Simulation summary

With PET-OMAD-S (machine-learned potential), we obtain for In2Ga3YN6 (space group P3m1) a unit cell volume of 165.8 Å³ and a number of atoms in the cell of 12.